Calculated properties

Compound, Symmetry, Functional, Conventional cell volume [Å³], Number of atoms in the cell, Volume per atom [Å³]
monoclinic Ge2Si5C5, Cm, PBE, 313.0, 24, 13.04